Crystal	Space group	Theory	CIELAB lightness L*	CIE 1976 a* coordinate	CIE b*	C*
orthorhombic Au<sub>7</sub>Zn<sub>2</sub>Al<sub>2</sub>	Imm2	DFT (r2SCAN)	88	0.00	1	1
HfTi2B6	P6/mmm	DFT (r2SCAN)	79	-1	5	5
tetragonal CoPt	P4/nmm	DFT (r2SCAN)	87	0.00	5	5
CaYAu5Ga2	P4/mmm	DFT (r2SCAN)	83	0.00	0.00	0.00
orthorhombic Cr<sub>2</sub>Co<sub>3</sub>Ni<sub>3</sub>	Pmmm	DFT (r2SCAN)	87	-2	2	3
Rh6In2Sn3B2	P-62m	DFT (r2SCAN)	75	0.00	5	5
orthorhombic BiIn<sub>2</sub>WO<sub>8</sub>	Cmmm	DFT (r2SCAN)	47	0.00	-6	6
rhombohedral La<sub>2</sub>Pd<sub>15</sub>Ag<sub>2</sub>	R-3m	DFT (r2SCAN)	79	0.00	0.00	1
monoclinic Pd<sub>5</sub>Se<sub>2</sub>	C2/c	DFT (r2SCAN)	75	1	4	4
tetragonal Hf<sub>4</sub>PdZn<sub>3</sub>	P4/mmm	DFT (r2SCAN)	79	0.00	4	4
monoclinic Hf<sub>4</sub>AuSi<sub>4</sub>	C2/m	DFT (r2SCAN)	75	1	1	2
monoclinic Pt<sub>5</sub>Sn	C2/m	DFT (r2SCAN)	84	-1	6	6
hexagonal Co<sub>3</sub>Ru	P-6m2	DFT (r2SCAN)	88	1	1	1
orthorhombic Y<sub>4</sub>RhSn<sub>8</sub>	Pmm2	DFT (r2SCAN)	77	-1	2	2
tetragonal CaMg<sub>2</sub>In<sub>9</sub>	P4/mmm	DFT (r2SCAN)	94	0.00	2	2
tetragonal Ni<sub>6</sub>RhPd	P4/mmm	DFT (r2SCAN)	88	-2	2	3
tetragonal Sc<sub>2</sub>NiPt	P4/mmm	DFT (r2SCAN)	69	3	13	13
orthorhombic Sc<sub>6</sub>Pt<sub>5</sub>	Immm	DFT (r2SCAN)	73	7	19	20
hexagonal Ta<sub>2</sub>NbAlB<sub>8</sub>	P6/mmm	DFT (r2SCAN)	79	2	6	6
AgAuIn4	P4/mmm	DFT (r2SCAN)	92	-2	-1	3
orthorhombic VMo<sub>15</sub>	Cmmm	DFT (r2SCAN)	81	1	0.00	1
BaNi6Ga12	R-3m	DFT (r2SCAN)	81	1	3	3
rhombohedral Cu<sub>4</sub>GaP<sub>10</sub>	R3m	DFT (r2SCAN)	69	1	-1	1
orthorhombic LaIrCuIn<sub>5</sub>	Imm2	DFT (r2SCAN)	81	1	2	2